Within DFT (r2SCAN), B2 Cr1 Fe3 (space group Fmm2) is found to have an electronic DOS at the Fermi energy of 0.56 per eV per atom.

Within r2SCAN+U, F12 Mn3 Sr1 Tl4 (space group Im-3m) is found to have a d_NN(Mn–F) of 2.04 Å, a d_NN(Sr–F) of 2.32 Å and a d_NN(Tl–F) of 3.08 Å.

Within r2SCAN+U, Sr2FeRhO6 (space group Fm-3m) is found to have a strontium 4d density of states at the Fermi energy per eV per strontium atom of 0.041, an iron 3d density of states at the Fermi energy per eV per iron atom of 0.092, a rhodium 4d density of states at the Fermi energy per eV per rhodium atom of 1.24 and an oxygen 2p density of states at the Fermi energy per eV per oxygen atom of 0.19.

Within r2SCAN + SOC, ZnInAlTe3Se (space group P1) is found to have an intrinsic thermopower at 900 K of -107 μV K⁻¹.

Within r2SCAN+rVV10, zirconium(IV) fluoride (ZrF₄) (space group Ccce) is found to have a d_NN(Zr–F) of 2.11 Å.

Within DFT (r2SCAN), La2 Pd1 Sn3 (space group Cm) is found to have an ε″ (interband, 0.5 eV) of 79, an ε″ (interband, 0.75 eV) of 56, an ε″ (interband, 1 eV) of 42, an ε″ (interband, 1.25 eV) of 28, an ε″ (interband, 1.5 eV) of 26 and an ε″ (interband, 2 eV) of 21.

Within r2SCAN+rVV10, ordered Cs₁.₅K₀.₅TeO₃ (space group P321) is found to have a magnetic moment of 0.0 μB per atom.

The Gd–Y exchange defect in Gd7 O12 Y1 (space group I2₁2₁2₁) (charge: 0) was studied in DFT (r2SCAN), where its energy required to interchange two atoms on nearby lattice sites equals -0.03 eV.